First-principles data

1. YSc2Pt intermetallic (Cmcm): DFT (r2SCAN) elastic tensor component C11 115 GPa, elastic tensor component C12 50.8 GPa, elastic tensor component C13 65.8 GPa, elastic tensor component C22 104 GPa, elastic tensor component C23 52.6 GPa, elastic tensor component C33 92.2 GPa
2. samarium dihydride (Fm-3m): DFT (r2SCAN) elastic tensor component C11 124 GPa, elastic tensor component C12 58.0 GPa, elastic tensor component C44 66.5 GPa